Computed values

At the r²SCAN level, GdBiThO2 (Cmcm) shows a conventional cell volume of 412.8 Å³ and a number of formula units Z of 4.

At the r²SCAN level, WTeMo₂O₁₂ (No. 75) shows a conventional cell volume (16 atoms) of 210.6 Å³ and a volume per atom of 13.16 Å³.

According to r2SCAN+U, samarium orthoferrite (SmFeO₃) (No. 161) has a conventional cell volume (hexagonal axes) of 351.3 Å³ and a number of atoms in the cell of 30.

According to GGA-PBE, Sc₄O₃Te₃ (No. 10) has a conventional cell volume of 192.8 Å³ and a number of formula units Z of 1.